C2NiPr (Amm2) by GGA-PBEsol (remark: other calculations of this phase find no net moment) → magnetic moment 2.25 μB per formula unit
Pa2Se (P4/nmm) by r²SCAN (remark: the magnetic order is undecided) → magnetic moment 0.00 μB per formula unit
CdTe3Zn2 (Cc) by r2SCAN+rVV10 → total magnetization 0.00 μB per formula unit
antimony(III) oxide (F-43m) by GGA-PBE → net moment 0.00 μB/formula unit